{"compound": "Ag2CoSnS4", "space_group": "I-4", "method": "GGA-PBEsol", "unit cell volume (16 atoms) [Å³]": 342.8, "volume per atom [Å³]": 21.42}
{"compound": "K2NaLaF6", "space_group": "I4/m", "method": "GGA-PBEsol", "unit cell volume [Å³]": 354.7, "number of formula units Z": 2}
{"compound": "TiPtHg", "space_group": "P4/nmm", "method": "r²SCAN", "unit cell volume [Å³]": 106.7, "number of formula units Z": 2}
{"compound": "α-As2Te3", "space_group": "C2/m", "method": "LDA", "unit cell volume (Z = 4) [Å³]": 539.0, "volume per atom [Å³]": 26.95}
{"compound": "Sn", "space_group": "Imma", "method": "GGA-PBE", "unit cell volume [Å³]": 113.5, "number of atoms in the cell": 4}
{"compound": "Cd2OSe", "space_group": "P4/nmm", "method": "SevenNet-0 (machine-learned potential)", "unit cell volume [Å³]": 153.9, "number of atoms in the cell": 8, "volume per atom [Å³]": 19.24}
{"compound": "Ge3Si5", "space_group": "Amm2", "method": "GGA-PBEsol", "unit cell volume [Å³]": 335.2, "number of formula units Z": 2}
{"compound": "Sc3SiTe2", "space_group": "Immm", "method": "PET-OMAD-S (machine-learned potential)", "unit cell volume [Å³]": 275.0, "number of formula units Z": 2}
{"compound": "ScInN2", "space_group": "R-3m", "method": "GGA-PBE", "unit cell volume (hexagonal axes) [Å³]": 148.3, "number of formula units Z": 3}
{"compound": "Cd5Te4S", "space_group": "I-4", "method": "r²SCAN", "unit cell volume (20 atoms) [Å³]": 659.0}
{"compound": "La3AuSnS7", "space_group": "P63", "method": "r²SCAN", "unit cell volume [Å³]": 576.5, "number of atoms in the cell": 24}
{"compound": "Sc2Rh2Ga3Al", "space_group": "Cm", "method": "r²SCAN", "unit cell volume [Å³]": 265.9, "number of atoms in the cell": 16}
{"compound": "La2AuSi", "space_group": "Pmmm", "method": "r²SCAN", "unit cell volume [Å³]": 104.4, "number of atoms in the cell": 4, "volume per atom [Å³]": 26.10}
{"compound": "HfZr3O8", "space_group": "Cmmm", "method": "GGA-PBE", "unit cell volume (24 atoms) [Å³]": 312.8}
{"compound": "K2CuIrH6", "space_group": "P-3m1", "method": "r²SCAN", "unit cell volume [Å³]": 138.2, "number of formula units Z": 1, "volume per atom [Å³]": 13.82}
{"compound": "LaPd2As2", "space_group": "I4/mmm", "method": "r²SCAN", "unit cell volume [Å³]": 195.5, "number of atoms in the cell": 10}
{"compound": "Hf2VS3Se3", "space_group": "R3", "method": "rVV10", "unit cell volume (hexagonal axes, Z = 3) [Å³]": 611.6}
{"compound": "Ti4WC4", "space_group": "I4/m", "method": "r²SCAN", "unit cell volume (Z = 2) [Å³]": 200.7, "volume per atom [Å³]": 11.15}
{"compound": "WMo3S8", "space_group": "Pmm2", "method": "GFN1-xTB (tight binding)", "remark": "doubtful: it relaxed to a cell whose proportions differ from the given one's by over 8%", "unit cell volume [Å³]": 211.0, "number of atoms in the cell": 12}
{"compound": "LaMgB5O10", "space_group": "P21/c", "method": "r²SCAN", "unit cell volume (Z = 4) [Å³]": 635.8}
{"compound": "Ba2Zn2Pb", "space_group": "C2/c", "method": "PET-OMAD-S (machine-learned potential)", "unit cell volume [Å³]": 604.3, "number of formula units Z": 4, "volume per atom [Å³]": 30.22}
{"compound": "ZrAgIn", "space_group": "F-43m", "method": "r²SCAN", "unit cell volume [Å³]": 270.9, "number of atoms in the cell": 12}
{"compound": "Cu2ZnGeSe2S2", "space_group": "C2", "method": "SevenNet-l3i5 (machine-learned potential)", "unit cell volume [Å³]": 331.5, "number of formula units Z": 2}
{"compound": "In2AlN3", "space_group": "P3m1", "method": "GGA-PBEsol", "unit cell volume [Å³]": 82.25, "number of atoms in the cell": 6}